DFT results

monoclinic RuGd2LiO6 (No. 14) by HSE (remark: without scattering by spins) => lattice thermal conductivity along the a axis at room temperature from the Boltzmann transport equation with HSE06 2.80 W/m·K, b-axis lattice thermal conductivity at room temperature (HSE06, phonon BTE) 2.86 W/m·K, BTE-predicted c-direction phonon thermal conductivity κ_ph at room temperature in HSE06 2.89 W/m·K, isotopically pure mean κ_L at room temperature (HSE06, BTE) 2.88 W/m·K, lattice contribution to the thermal conductivity at room temperature, maximum over all directions (Boltzmann transport, HSE06) 2.95 W/m·K